{"formula": "Nb4CrSi3", "sg": "I4/mcm", "xc": "r2SCAN meta-GGA", "net magnetic moment [μB per formula unit]": 0.00}
{"formula": "orthorhombic GeH4 (germanium tetrahydride)", "sg": "Imm2", "xc": "r2SCAN+D4", "total spin moment [μB per formula unit]": 0.00}